Computed values

According to r2SCAN meta-GGA, Ca₂Cu₂US₅ (space group C2/m, #12) has an energy above hull of 26 meV/atom, a cohesive energy of 4.82 eV/atom, a density of 4.87 g/cm³ and a formation energy with spin-orbit coupling of -1.599 eV/atom.

According to r²SCAN+rVV10, C10H10CoN12O2 (space group P21/c) has an energy above hull of 246 meV/atom, a cohesive energy of 4.88 eV/atom and a density of 1.92 g/cm³.

According to r²SCAN+rVV10, BaSrMgP2 (space group Cmc21) has an energy above hull of 49 meV/atom, a cohesive energy of 3.82 eV/atom and a density of 3.66 g/cm³.

According to r²SCAN+U+rVV10, CsTiI2Cl (space group Cmcm) has an energy above hull of 0.0 meV/atom, a density of 4.31 g/cm³ and a formation energy with spin-orbit coupling of -1.604 eV/atom.

According to r²SCAN+rVV10, KZnAs (space group P6₃/mmc, #194) has an energy above hull of 0.0 meV/atom, a cohesive energy of 2.48 eV/atom and a density of 3.86 g/cm³.

At the r²SCAN+U level, Rb₃Co(NO₃)Cl₄ (space group Pnma, #62) shows an energy above hull of 0.0 meV/atom and a density of 2.91 g/cm³.

According to r²SCAN+rVV10, Rb₃NpPu₂Se₆ (space group C2/m, #12) has an energy above hull of 0.0 meV/atom, a cohesive energy of 4.40 eV/atom and a density of 6.32 g/cm³.

At the r2SCAN meta-GGA level, Na₂Cu(OH)₄ (space group Pna2₁, #33) shows an energy above hull of 0.0 meV/atom, a cohesive energy of 3.66 eV/atom and a density of 2.97 g/cm³.

At the r2SCAN meta-GGA level, Li4AlNbO6 (space group C2) shows an energy above hull of 33 meV/atom, a cohesive energy of 5.49 eV/atom and a density of 3.82 g/cm³.

According to r²SCAN+rVV10, CdSn₂O₂BrCl (space group Cm, #8) has an energy above hull of 60 meV/atom, a cohesive energy of 3.70 eV/atom, a density of 5.42 g/cm³ and a formation energy with spin-orbit coupling of -1.299 eV/atom.

At the r²SCAN+U level, gamma-Fe₂WO₆ shows an energy above hull of 10 meV/atom and a density of 6.82 g/cm³.

At the r²SCAN+rVV10 level, ZnBeTe2 (space group P-4m2) shows an energy above hull of 18 meV/atom, a cohesive energy of 3.12 eV/atom, a density of 5.43 g/cm³ and a formation energy with spin-orbit coupling of -0.469 eV/atom.